Computed values

1. ScAsS (Pnma): r2SCAN unit cell volume 218.3 Å³, number of atoms in the cell 12
2. ReSn4 (I4/mmm): optPBE-vdW cell volume V 260.1 Å³, number of atoms in the cell 10
3. FrTlY2Te4 (P2/m): r2SCAN+rVV10 cell volume (8 atoms) 298.2 Å³
4. UBe16C9 (R-3m): r2SCAN volume of the unit cell (hexagonal axes) 1145 Å³, number of formula units Z 6, volume per atom 7.340 Å³
5. Ti2Nb3Pd (P-1): r2SCAN volume of the conventional unit cell (12 atoms) 203.5 Å³
6. teepleite (Na2H4BO4Cl): MACE-MPA-0+D3(BJ) (machine-learned potential) cell volume 250.1 Å³, number of atoms in the cell 24
7. PbTa2O6 (P-31m): r2SCAN unit cell volume 130.8 Å³, number of formula units Z 1, volume per atom 14.53 Å³
8. LaScAs2 (P4/mmm): PBEsol volume of the unit cell (4 atoms) 98.48 Å³, volume per atom 24.62 Å³
9. CsInF2Cl2 (P4/mmm): HSE06 conventional cell volume (6 atoms) 154.5 Å³
10. BAlPSb (I212121): r2SCAN unit-cell volume (32 atoms) 615.1 Å³
11. ZrIrAl (Amm2): r2SCAN conventional cell volume (24 atoms) 404.9 Å³
12. Nb3W2 (C2/m): PBEsol unit-cell volume (20 atoms) 332.5 Å³